DFT results

r2SCAN predicts that LiPd7 [Fm-3m] has a magnetization M of 0.2 Bohr magnetons per atom.
r2SCAN+rVV10 predicts that SnTe4Y2 [C2/m, No. 12] has a distance to the convex hull of 55 meV per atom, an atomization energy per atom of 4.40 eV per atom, a density ρ of 5.46 g/cc and a formation energy with SOC of -1.219 eV per atom.
r2SCAN+U+rVV10 gives CsFeI3 [C2/c, No. 15] a Weiss constant θ of -51 K.
r2SCAN predicts that CoCu3Ni [Fmm2, No. 42] (I4mm ordering) has a density of states within about 0.4 eV of the Fermi energy of 0.608 states/eV per atom, a spin polarisation near the Fermi level of -51.58 % and a highest spin moment of any atom of 1.962 Bohr magnetons.